FeHfMgSc in #99; r2SCAN; magnetic moment per formula unit: 1.0 μB
V2SSe2Te in #156; HSE06 (remark: another spin order may be lower); net moment per formula unit: 2.62 μB
Zn8B12O25 in #215; r²SCAN+rVV10; total spin moment: 0.00 μB/formula unit
Ga10NiCe2 in #139; r2SCAN (remark: the magnetic order is undecided); total magnetic moment per formula unit: 0.00 μB
Ga14O20S in P-1; r2SCAN; net magnetic moment per formula unit: 0.00 μB
Pt2EuGe2 in #14; PBE+U (remark: another spin order may be lower); magnetic moment: 7.04 μB per formula unit
lawrencite (FeCl2) in R-3m; revTPSS (remark: it relaxed far from the starting structure; in its own antiferromagnetic order); total spin moment: 0.00 μB per formula unit
Ga2Mg6Sr in #123; r2SCAN; net magnetic moment: 0.00 μB/formula unit